With LDA, we obtain for cubic RhCoHgAl intermetallic (space group F-43m) a volume per atom of 13.9 Å³ per atom.

Calculations on tetragonal ruthenium osmium oxide (Ru2OsO6) (space group P42/mnm) (double counting: following, bands: pbesol, kelvin: 600) with PBEsol+DMFT at 600 K yield a percentage of magnetic-ion-derived states at the poorer edge of the DMFT gap E_g, reported as 0 if E_g is zero or set by a wide band of 0.00 %.

With r2SCAN+rVV10, we obtain for 2H-GaS (evaluated at temperature T = 600 K) a lattice thermal conductivity (k_L) of 12 W/mK, a lattice thermal conductivity κ_pure of isotopically pure material of 12 W/mK, a lattice thermal conductivity κ_L for 100 nm grains of 7.1 W/mK, a lattice thermal diffusivity of 6.2 mm²/s, a volumetric specific heat at constant volume of 1.87 MJ/(m³ K) and a heat-capacity-weighted anharmonic linewidth (% of frequency) of 1.3.

Calculations on orthorhombic BCa2FN2 (space group Pnma) (evaluated at temperature T = 600 K) with r2SCAN yield a frequency at which the normalised accumulated lattice thermal conductivity for 100 nm crystallites reaches 50% of 99 cm⁻¹ and a frequency at which the normalised accumulated lattice thermal conductivity for 100 nm crystallites reaches 90% of 205 cm⁻¹.

With r2SCAN, we obtain for spinel Al2S4Zn a largest phonon frequency in the Brillouin zone of 478 cm⁻¹, a highest LO phonon frequency at Γ of 478 cm⁻¹, an average phonon frequency of 263 cm⁻¹, a Debye temperature θ_D from the average phonon frequency of 504 K, a width of the largest phonon bandgap of 0 cm⁻¹ and a zero-point energy of 48.8 meV atom⁻¹.

Calculations on the (11-20) face of hexagonal NbPtCu intermetallic (space group P-6m2) (8.6 Å thin film) with PBEsol yield a density of states within about 0.2 eV of the Fermi energy of 0.900 states/eV per atom.

Calculations on rhombohedral rubidium nickel indium fluoride (Rb2Ni3InF12) (space group R-3m) with r2SCAN+U yield a magnetization M of 0.28 μ_B/atom.

Calculations on orthorhombic samarium nickel silicide (Sm3NiSi2) (space group Pnma) with r2SCAN yield a volume per atom of 23.2 Å³ per atom.